DFT results

r2SCAN meta-GGA gives tetragonal AuCuHf$_4$ in P4/mmm, No. 123 a C11 of 219 GPa, a C12 of 76.1 GPa, a C13 of 108 GPa, a C33 of 179 GPa, a C44 of 76.8 GPa and a C66 of 50.6 GPa. r2SCAN meta-GGA gives Zr5Mn in Cmmm a C44 of 47.7 GPa, a C55 of 30.8 GPa and a C66 of 42.8 GPa. r2SCAN meta-GGA predicts that monoclinic K$_3$O$_{10}$S$_2$V in P2$_1$, No. 4 has a C11 of 47.1 GPa, a C12 of 13.5 GPa, a C13 of 13.7 GPa, a C22 of 43.7 GPa, a C23 of 12.6 GPa and a C33 of 43.2 GPa. r2SCAN meta-GGA gives monoclinic PdPt$_8$Ru$_2$ in C2/m, No. 12 a C11 of 384 GPa, a C12 of 217 GPa, a C13 of 183 GPa, a C22 of 371 GPa, a C23 of 212 GPa and a C33 of 391 GPa. r2SCAN+rVV10 gives triclinic C$_6$H$_4$FeN$_3$O$_4$S in P-1, No. 2 a C45 of -0.3 GPa, a C46 of -0.9 GPa and a C56 of -0.3 GPa. r2SCAN meta-GGA gives tetragonal Ag$_4$AuGa$_3$ in I4/mmm, No. 139 a C11 of 108 GPa, a C12 of 96.9 GPa, a C13 of 80.3 GPa, a C33 of 117 GPa, a C44 of 9.2 GPa and a C66 of 40.3 GPa. r2SCAN meta-GGA gives tetragonal CaGe$_2$IrMn in I-4m2, No. 119 a C11 of 168 GPa, a C12 of 65.7 GPa, a C13 of 72.2 GPa, a C33 of 168 GPa, a C44 of 60.9 GPa and a C66 of 59.9 GPa. r2SCAN meta-GGA predicts that monoclinic AlF$_6$In$_2$ in C2/m, No. 12 has a C44 of 27.5 GPa, a C55 of 52.2 GPa, a C66 of 11.7 GPa, a C15 of -23.1 GPa, a C25 of 28.0 GPa and a C35 of 21.7 GPa. r2SCAN meta-GGA gives triclinic CLa$_2$O$_7$Si in P-1, No. 2 a C24 of 1.7 GPa, a C25 of -4.1 GPa, a C26 of 9.9 GPa, a C34 of 18.7 GPa, a C35 of -1.6 GPa and a C36 of 1.4 GPa. r2SCAN meta-GGA gives orthorhombic Mn$_2$Rh in Cmcm, No. 63 a C11 of 201 GPa, a C12 of 114 GPa, a C13 of 106 GPa, a C22 of 216 GPa, a C23 of 88.2 GPa and a C33 of 182 GPa. r2SCAN meta-GGA gives monoclinic Ga$_5$MgZn$_4$ in C2/m, No. 12 (remark: elastically unstable) a C46 of 4.6 GPa. r2SCAN+U gives monoclinic Fe$_2$O$_4$Tm in C2/m, No. 12 a C11 of 253 GPa, a C12 of 134 GPa, a C13 of 134 GPa, a C22 of 257 GPa, a C23 of 125 GPa and a C33 of 217 GPa. r2SCAN+rVV10 predicts that tetragonal Ba$_4$Ga$_4$Se$_{12}$Sn in P-42$_1$c, No. 114 has a C11 of 53.0 GPa, a C12 of 33.9 GPa, a C13 of 20.4 GPa, a C33 of 72.5 GPa, a C44 of 16.8 GPa and a C66 of 22.8 GPa. r2SCAN meta-GGA predicts that orthorhombic AgBa$_6$Zn$_5$ in Cmmm, No. 65 has a C44 of 16.0 GPa, a C55 of 16.5 GPa and a C66 of 13.4 GPa. r2SCAN meta-GGA predicts that Mg3MnNi2 in Fd-3m has a C11 of 147 GPa, a C12 of 40.8 GPa and a C44 of 48.0 GPa. r2SCAN meta-GGA predicts that orthorhombic C$_2$OY$_4$ in Imma, No. 74 has a C44 of 88.2 GPa, a C55 of 78.6 GPa and a C66 of 49.9 GPa. r2SCAN meta-GGA gives K6Na15Tl18H in Pm-3 a C11 of 34.7 GPa, a C12 of 9.6 GPa and a C44 of 13.1 GPa. r2SCAN meta-GGA gives trigonal As$_2$Hf$_3$Sb$_2$Ti in P3m1, No. 156 a C11 of 170 GPa, a C12 of 80.7 GPa, a C13 of 92.9 GPa, a C33 of 191 GPa, a C44 of 110 GPa and a C14 of 3.8 GPa. r2SCAN meta-GGA predicts that orthorhombic CuPd$_5$Zn$_6$ in Cmmm, No. 65 has a C11 of 209 GPa, a C12 of 125 GPa, a C13 of 138 GPa, a C22 of 208 GPa, a C23 of 137 GPa and a C33 of 177 GPa. r2SCAN meta-GGA predicts that Hf2CuAg in P4mm has a C11 of 183 GPa, a C12 of 96.3 GPa, a C13 of 111 GPa, a C33 of 175 GPa, a C44 of 70.5 GPa and a C66 of 79.1 GPa. r2SCAN meta-GGA gives trigonal Ba$_5$Ir$_2$O$_9$ in P321, No. 150 a C11 of 128 GPa, a C12 of 56.4 GPa, a C13 of 50.3 GPa, a C33 of 212 GPa, a C44 of 27.5 GPa and a C14 of 0.8 GPa. r2SCAN meta-GGA predicts that trigonal Ga$_2$Pt$_2$SrZr in P-3m1, No. 164 has a C11 of 181 GPa, a C12 of 101 GPa, a C13 of 50.7 GPa, a C33 of 105 GPa, a C44 of 25.4 GPa and a C14 of 2.7 GPa. r2SCAN meta-GGA predicts that BaCaAs₂O₇ in No. 2 has a C24 of 0.5 GPa, a C25 of 7.7 GPa, a C26 of 3.6 GPa, a C34 of 9.5 GPa, a C35 of -11.6 GPa and a C36 of -1.4 GPa. r2SCAN+U and HSE06 predicts that hexagonal CFKMnO$_3$ in P-6c2, No. 188 has a C11 of 79.0 GPa, a C12 of 39.1 GPa, a C13 of 32.4 GPa, a C33 of 105 GPa and a C44 of 16.4 GPa.